{"compound": "rhombohedral CsNi₄As₂", "space_group": "R-3m", "system": "(0001) surface plane", "method": "RPBE", "remark": "on (0001), next to As and Cs", "dissociative adsorption barrier of gas-phase H₂ (RPBE) [eV]": 1.09, "RPBE transition-state energy for H₂ dissociation [eV]": 1.09, "dissociative chemisorption energy of H₂ with fragments on neighbouring sites at the RPBE level [eV]": 1.03}
{"compound": "rock-salt tantalum carbide", "space_group": "Fm-3m", "system": "(100) surface plane", "method": "RPBE", "remark": "on (100), next to C and Ta", "dissociative adsorption barrier of gas-phase H₂ (RPBE) [eV]": 0.81, "RPBE transition-state energy for H₂ dissociation [eV]": 0.81, "dissociative chemisorption energy of H₂ with fragments on neighbouring sites at the RPBE level [eV]": 0.65}